Compound  Symmetry  Functional  Result
Al2BaB2O7  Cmcm, no. 63  PBEsol  unit cell volume 567.5 Å³; number of atoms in the cell 48
pyrochlore neodymium zirconate  -  PBE0  unit cell volume 1221 Å³; number of atoms in the cell 88
Mg23Ca24Ba24Si3P46  Cm, no. 8  LAK  conventional cell volume 6446 Å³; number of atoms in the cell 240
Hf3TaO  Pm-3m  PBEsol  unit-cell volume 85.24 Å³; number of atoms in the cell 5
L12 Cu3Au  Pm-3m  revPBE+D3  unit-cell volume (Z = 1) 50.20 Å³
FeGeN2  P6_3/mmc, no. 194  PBEsol  cell volume (8 atoms) 80.14 Å³
hafnium titanate  I4_1md, no. 109  PBE  unit cell volume (24 atoms) 278.9 Å³
GaNiPdHf  F-43m, no. 216  MACE-MPA-0 (machine-learned potential)  cell volume 246.2 Å³; number of atoms in the cell 16
As4GeS8  F-43m, no. 216  rSCAN  volume of the unit cell (52 atoms) 1180 Å³; volume per atom 22.69 Å³
AgCaAs  Pnma, no. 62  r2SCAN  unit-cell volume 257.6 Å³; number of formula units Z 4
AgCo2Y  P4/mmm, no. 123  MACE-MPA-0 (machine-learned potential)  unit cell volume 64.93 Å³; number of atoms in the cell 4
HfSeTe  P3m1, no. 156  PBE+D3(BJ)  volume of the unit cell (Z = 3) 237.3 Å³; volume per atom 26.37 Å³
Ir4MgBa5O18  P1, no. 1  r2SCAN  unit cell volume 420.8 Å³; number of atoms in the cell 28; volume per atom 15.03 Å³
InLa5Se4  I4/m, no. 87  PBEsol  unit cell volume 571.3 Å³; number of formula units Z 2
VZr6Sb2  P-62m, no. 189  r2SCAN  cell volume V 198.0 Å³; number of formula units Z 1
ScTi2ZnC  P4/mmm  r2SCAN  volume of the unit cell 77.15 Å³; number of atoms in the cell 5
Ag3Ir5S9  R-3  HSE06  volume of the conventional unit cell (hexagonal axes) 1928 Å³; number of formula units Z 6; volume per atom 18.90 Å³
ScAg4  I4/m  MS0  unit cell volume 174.9 Å³; number of atoms in the cell 10
Pt2Ta5Ti  P-4m2, no. 115  r2SCAN  volume of the unit cell 135.7 Å³; number of formula units Z 1
YRuSi  Pnma  PBEsol  volume of the conventional unit cell 209.3 Å³; number of atoms in the cell 12; volume per atom 17.44 Å³
Sn2CdS3  I4/mmm, no. 139  MACE-MPA-0 (machine-learned potential)  conventional cell volume (12 atoms) 293.2 Å³
Al2Ga2PAs3  Pmm2, no. 25  PBEsol  cell volume V 177.2 Å³; number of atoms in the cell 8
AlGa3PAs3  Pmm2, no. 25  PBEsol  unit cell volume 176.4 Å³; number of formula units Z 1
MoTa2N3  R32, no. 155  r2SCAN  cell volume (hexagonal axes, 18 atoms) 189.8 Å³; volume per atom 10.55 Å³
GaIn3AsSb3  Pm, no. 6  MACE-MPA-0 (machine-learned potential)  conventional cell volume 263.7 Å³; number of atoms in the cell 8
V3YO6  R3, no. 146  r2SCAN+D3(BJ)  volume of the conventional unit cell (hexagonal axes, Z = 3) 321.9 Å³
LaAlGe  I41md  PET-OMat-S (machine-learned potential)  unit-cell volume 284.1 Å³; number of atoms in the cell 12
Sn4Au3Ag3Sb4  P-1, no. 2  r2SCAN  cell volume 343.5 Å³; number of atoms in the cell 14
Ni2ScSi2  I4/mmm, no. 139  PET-OMat-S (machine-learned potential)  unit cell volume 139.2 Å³; number of atoms in the cell 10
Zn2SnHgTe4  C2/m, no. 12  PBEsol  cell volume V (Z = 2) 409.4 Å³
SrRuO3  Pnma  PBEsol  cell volume (Z = 4) 236.0 Å³
aluminum tantalate  F-43m, no. 216  SCAN  volume of the conventional unit cell (Z = 4) 562.5 Å³